According to r2SCAN+rVV10, Ni(IO₃)₂ (nickel diiodate) (space group P2₁, no. 4) has a crystal density of 5.43 g/cc, an energy above the convex hull of competing phases of -65 meV per atom and a cohesive energy of 3.35 eV atom⁻¹. When Ni(IO3)2 (phase not stated) is measured, the density is 5.07 g/cm³ (298 K). At the r2SCAN+U+rVV10 level, Cl4 Mn1 Tl1 (space group R3̄, no. 148) shows a crystal density of 4.23 g/cc.